* PtPdSn8 in C222, -1% uniaxial strain along [100]: PBEsol maximum first-shell bond length around tin 2.790 angstrom, average strain perpendicular to the loading direction 0.298 %